| Crystal | Symmetry | Method | Result |
|---|---|---|---|
| U2RhSi3 | P6/mmm | r2SCAN meta-GGA | states at Fermi level with spin-orbit coupling 0.86 per eV per atom |
| Ta2Nb4Si5 | Ibam | r2SCAN meta-GGA | states at Fermi level with spin-orbit coupling 0.45 per eV per atom; cohesive energy with spin-orbit coupling 6.40 eV/atom |
| Ti8WGa2 | C2/m | r2SCAN meta-GGA | states at Fermi level with spin-orbit coupling 0.85 per eV per atom |
| Au4GeP10 | R3m | r2SCAN meta-GGA | states at Fermi level with spin-orbit coupling 0.10 per eV per atom |
| La4SiSb2 | I-42d | r2SCAN+rVV10 | states at Fermi level with spin-orbit coupling 0.93 per eV per atom |
| Au2AgIn | Fm-3m | r2SCAN meta-GGA | states at Fermi level with spin-orbit coupling 0.27 per eV per atom |
| ordered In0.5Ga0.5Sn | P4/mmm | r2SCAN meta-GGA | states at Fermi level with spin-orbit coupling 0.47 per eV per atom |
| Sc6BTe5 | C2/m | r2SCAN meta-GGA | states at Fermi level with spin-orbit coupling 0.23 per eV per atom |
| NpAsSe | P21/m | r2SCAN meta-GGA | states at Fermi level with spin-orbit coupling 0.07 per eV per atom |
| LaAu2Ge | P63/mmc | r2SCAN meta-GGA | states at Fermi level with spin-orbit coupling 0.56 per eV per atom |
| RaThBi2 | R-3m | r2SCAN+rVV10 | states at Fermi level with spin-orbit coupling 0.04 per eV per atom |
| Ba2Pd4InBi3 | P-4m2 | r2SCAN+rVV10 | states at Fermi level with spin-orbit coupling 0.58 per eV per atom |
| Ta3VC2As2 | P3m1 | r2SCAN meta-GGA | states at Fermi level with spin-orbit coupling 0.37 per eV per atom |
| Re3As7 | Im-3m | r2SCAN meta-GGA | states at Fermi level with spin-orbit coupling 0.48 per eV per atom |
| MnPt5As | P4/mmm | r2SCAN meta-GGA | states at Fermi level with spin-orbit coupling 0.44 per eV per atom |
| Hf6PdSe2 | P-62m | r2SCAN meta-GGA | states at Fermi level with spin-orbit coupling 0.48 per eV per atom |
| NaRuIrP2 | I-4m2 | r2SCAN meta-GGA | states at Fermi level with spin-orbit coupling 0.25 per eV per atom; cohesive energy with spin-orbit coupling 4.75 eV/atom |
| BaCaPt2Sn2 | P-3m1 | r2SCAN meta-GGA | states at Fermi level with spin-orbit coupling 0.71 per eV per atom |
| Hf3Pt2AuZn3 | P-62m | r2SCAN meta-GGA | states at Fermi level with spin-orbit coupling 0.59 per eV per atom |
| Pt6InAs | P4/mmm | r2SCAN meta-GGA | states at Fermi level with spin-orbit coupling 0.69 per eV per atom |
| Y5Mn2Bi | I4/mcm | r2SCAN meta-GGA | states at Fermi level with spin-orbit coupling 0.81 per eV per atom |
| BaIrAuSb2 | P4/nmm | r2SCAN+rVV10 | states at Fermi level with spin-orbit coupling 0.36 per eV per atom |
| NpFe | Fd-3m | r2SCAN meta-GGA | states at Fermi level with spin-orbit coupling 0.85 per eV per atom |
| Y2PdAu3Al4 | P-4m2 | r2SCAN meta-GGA | states at Fermi level with spin-orbit coupling 0.43 per eV per atom |
| Ba2Pd4In3Sn | P-4m2 | r2SCAN meta-GGA | states at Fermi level with spin-orbit coupling 0.51 per eV per atom |
| CuGaTeSe | R3m | r2SCAN+rVV10 | states at Fermi level with spin-orbit coupling 0.18 per eV per atom |
| SrCuPuS4 | P21/m | r2SCAN meta-GGA | states at Fermi level with spin-orbit coupling 0.29 per eV per atom |
| Sr3Pt3Ga2 | Pnma | r2SCAN meta-GGA | states at Fermi level with spin-orbit coupling 0.27 per eV per atom |
| AsTeSe4 | C2/m | r2SCAN+rVV10 | states at Fermi level with spin-orbit coupling 0.45 per eV per atom |
| Ni6Sn2B | Fm-3m | r2SCAN meta-GGA | states at Fermi level with spin-orbit coupling 0.60 per eV per atom |
| Y4Au3Sn | Pmm2 | r2SCAN meta-GGA | states at Fermi level with spin-orbit coupling 0.65 per eV per atom |
| MgIr2Si | Cmcm | r2SCAN meta-GGA | states at Fermi level with spin-orbit coupling 0.59 per eV per atom; cohesive energy with spin-orbit coupling 5.36 eV/atom |